HSE06 predicts that Sn incorporated on the Te sublattice (Sn_Te) in TeSeO4 in #9 (remark: further charges may be stable) has a (0/2−) charge transition level above the VBM of 2.57 eV and a (0/2−) charge transition level below the CBM of 1.62 eV.
HSE06 predicts that the Li self-interstitial (Li_i) in LiCa7Ge3H3 in #62 has a (1+/0) charge transition level above the VBM of 1.23 eV and a (1+/0) charge transition level below the CBM of 0.01 eV.
HSE06 predicts that La incorporated on the Ca sublattice (La_Ca) in calcium bismuth gallium oxide Ca2BiGaO6 in #14 (remark: further charges may be stable) has a (1+/0) charge transition level above the VBM of 2.72 eV and a (1+/0) charge transition level below the CBM of 0.02 eV.
HSE06 predicts that H in an interstitial position (H_i) in bismuth tantalum oxide Bi4Ta2O11 in #2 has a (1+/1−) charge transition level above the VBM of 3.27 eV and a (1+/1−) charge transition level below the CBM of 0.79 eV.
r2SCAN with HSE06 band edges predicts that the O self-interstitial (O_i) in Cd3O2S in #9 has a (2+/1+) charge transition level above the VBM of 0.16 eV, a (2+/1+) charge transition level below the CBM of 0.98 eV, a (1+/0) charge transition level above the VBM of 0.67 eV and a (1+/0) charge transition level below the CBM of 0.47 eV.
DD-RSH-CAM gives In incorporated on the Zn sublattice (In_Zn) in Zn3P2S8 in #118 (Wyckoff position 4h (0, 0.5, 0.02)) (remark: further charges may be stable) a (1+/1−) charge transition level above the VBM of 2.93 eV and a (1+/1−) charge transition level below the CBM of 1.13 eV.
DD-RSH-CAM predicts that a Cu antisite on the Sr site (Cu_Sr) in strontium copper arsenide SrCuAs in #194 has a (0/1−) charge transition level above the VBM of 0.00 eV and a (0/1−) charge transition level below the CBM of 0.64 eV.
HSE06 gives P incorporated on the Se sublattice (P_Se) in ScSiSe3 in #148 a (1+/0) charge transition level above the VBM of 0.98 eV, a (1+/0) charge transition level below the CBM of 1.05 eV, a (0/1−) charge transition level above the VBM of 1.05 eV and a (0/1−) charge transition level below the CBM of 0.98 eV.
r2SCAN with HSE06 band edges gives the In self-interstitial (In_i) in yttrium indium oxide Y3InO6 in #148 a (2−/3−) charge transition level above the VBM of 4.69 eV and a (2−/3−) charge transition level below the CBM of 0.51 eV.
HSE06 predicts that Cl incorporated on the O sublattice (Cl_O) in alpha-SrSiO3 in #15 (8f site, fractional coordinates 0.22, 0.41, 0.38) has a (1+/1−) charge transition level above the VBM of 4.57 eV and a (1+/1−) charge transition level below the CBM of 1.85 eV.
DD-RSH-CAM gives Li incorporated on the Sr sublattice (Li_Sr) in Sr2PO3N in #62 (4c site (0.16, 0.25, 0.58)) (remark: further charges may be stable) a (0/1−) charge transition level above the VBM of 1.82 eV and a (0/1−) charge transition level below the CBM of 4.87 eV.
HSE06 predicts that Cl on O's site in SrVO2(SeO3)F in Pbca (site 8c at 0.13 0.61 0.39) has a (1+/0) charge transition level above the VBM of 3.18 eV, a (1+/0) charge transition level below the CBM of 1.31 eV and a (0/1−) charge transition level above the VBM of 3.67 eV.
r2SCAN with HSE06 band edges gives a Bi-site vacancy (V_Bi) in ferroelectric SrBi2Nb2O9 a (3+/2+) charge transition level above the VBM of 0.03 eV, a (3+/2+) charge transition level below the CBM of 3.61 eV, a (2+/1+) charge transition level above the VBM of 1.28 eV, a (2+/1+) charge transition level below the CBM of 2.36 eV, a (1+/3−) charge transition level above the VBM of 1.36 eV and a (1+/3−) charge transition level below the CBM of 2.28 eV.
HSE06 gives Mn incorporated on the Zn sublattice (Mn_Zn) in K2Zn(H2P2O7)2·2H2O in #2 (remark: further charges may be stable) a (2+/1+) charge transition level above the VBM of 0.97 eV, a (2+/1+) charge transition level below the CBM of 6.17 eV, a (1+/0) charge transition level above the VBM of 2.43 eV and a (1+/0) charge transition level below the CBM of 4.70 eV.
r2SCAN predicts that a defect pair of Mg incorporated on the Ti sublattice and Ga incorporated on the Ti sublattice (Mg_Ti–Ga_Ti) in rutile TiO2 in #136 (remark: sensitive to the host's soft mode; Ga_Ti–Mg_Ti(0) may not be converged) has a (0/3−) charge transition level above the VBM of -0.38 eV.
r2SCAN with HSE06 band edges predicts that a Bi-site vacancy (V_Bi) in potassium bismuth copper sulfide KBi2CuS4 in #36 (site 4a: 0 0.35 0.21) (remark: further charges may be stable) has a (1+/2−) charge transition level above the VBM of 0.42 eV, a (1+/2−) charge transition level below the CBM of 1.08 eV, a (2−/3−) charge transition level above the VBM of 0.48 eV and a (2−/3−) charge transition level below the CBM of 1.02 eV.
HSE06 predicts that H in an interstitial position (H_i) in t-Te has a (1+/0) charge transition level above the VBM of 0.56 eV and a (0/1−) charge transition level above the VBM of 0.61 eV.
r2SCAN with HSE06 band edges gives the Li self-interstitial (Li_i) in lithium aluminum nitride Li3AlN2 in #206 a (1+/0) charge transition level above the VBM of 4.08 eV and a (1+/0) charge transition level below the CBM of 0.07 eV.
HSE06 predicts that Cd on Ga's site next to O on P's site in zinc-blende GaP in F-43m has a (0/2−) charge transition level above the VBM of 1.88 eV and a (0/2−) charge transition level below the CBM of 0.35 eV.
r2SCAN+rVV10 with HSE06 band edges predicts that In on Sn's site in Ba5SnTe6 in C2/m has a (1+/0) charge transition level above the VBM of 0.94 eV, a (1+/0) charge transition level below the CBM of 1.35 eV, a (0/1−) charge transition level above the VBM of 0.95 eV and a (0/1−) charge transition level below the CBM of 1.35 eV.
r2SCAN with HSE06 band edges predicts that Sb incorporated on the Te sublattice (Sb_Te) in RuAsTe in #14 has a (0/1−) charge transition level above the VBM of 0.04 eV and a (0/1−) charge transition level below the CBM of 1.60 eV.
DD-RSH-CAM gives an O-site vacancy (V_O) in ilmenite-type ZnGeO3 (remark: further charges may be stable) a (2+/0) charge transition level above the VBM of 4.35 eV and a (2+/0) charge transition level below the CBM of 1.49 eV.
HSE06 predicts that F incorporated on the O sublattice (F_O) in CsSb(PO4)2 in #147 (Wyckoff 2d, x = 1/3, y = 2/3, z = 0.15) has a (1+/1−) charge transition level above the VBM of 3.28 eV and a (1+/1−) charge transition level below the CBM of 1.96 eV.
r2SCAN+rVV10 with HSE06 band edges gives the Mo self-interstitial (Mo_i) in tungsten molybdenum selenide WMoSe4 in #187 (remark: further charges may be stable) a (1+/0) charge transition level above the VBM of 1.13 eV and a (1+/0) charge transition level below the CBM of 0.29 eV.
HSE06 predicts that Be incorporated on the B sublattice (Be_B) in okayamalite (Ca2SiB2O7) has a (0/1−) charge transition level above the VBM of 1.43 eV and a (0/1−) charge transition level below the CBM of 6.30 eV.
r2SCAN+rVV10 with HSE06 band edges predicts that Tb on Cd's site in Mg2Cd3Se5 in I-4m2 (site 4e at 0 0 0.2) (remark: 4f levels left out) has a (1+/0) charge transition level above the VBM of 2.22 eV and a (1+/0) charge transition level below the CBM of 0.03 eV.
r2SCAN with HSE06 band edges predicts that O incorporated on the P sublattice (O_P) in chalcopyrite-type BeSiP2 has a (1+/0) charge transition level above the VBM of 1.43 eV, a (1+/0) charge transition level below the CBM of 0.44 eV, a (0/1−) charge transition level above the VBM of 1.55 eV and a (0/1−) charge transition level below the CBM of 0.32 eV.
r2SCAN with HSE06 band edges gives Se vacancy in Zn3BeSe4 in P-43m a (2+/0) charge transition level above the VBM of 1.25 eV, a (2+/0) charge transition level below the CBM of 1.74 eV, a (0/2−) charge transition level above the VBM of 2.54 eV and a (0/2−) charge transition level below the CBM of 0.45 eV.
PBE0 gives a defect pair of Ti incorporated on the Hf sublattice and La incorporated on the Zr sublattice (Ti_Hf–La_Zr) in hafnium zirconium oxide HfZrO4 in #7 (ordered alloy) a (0/1−) charge transition level above the VBM of 1.24 eV, a (1−/2−) charge transition level above the VBM of 4.28 eV and a (2−/3−) charge transition level above the VBM of 5.70 eV.
r2SCAN with HSE06 band edges predicts that Ba incorporated on the Cs sublattice (Ba_Cs) in Cs2UO2(P2O7) in #59 (on the 4e position, fractional coordinates 0.25, 0.07, 0.48) (remark: further charges may be stable) has a (1+/0) charge transition level above the VBM of 2.93 eV and a (1+/0) charge transition level below the CBM of 1.42 eV.
HSE06 gives Lu incorporated on the La site (Lu_La) in amorphous La2O3 (average over sites) (remark: this method failed its lab check; a learned potential made the glass; the carrier often lies away from the defect) a (0/1−) charge transition level above the VBM of 4.20 eV and a (0/1−) charge transition level below the CBM of 0.54 eV.
HSE06 predicts that Pm on Ca's site in dolomite CaMg(CO3)2 in R-3 (remark: 4f levels left out) has a (2−/3−) charge transition level above the VBM of 6.86 eV and a (2−/3−) charge transition level below the CBM of 0.35 eV.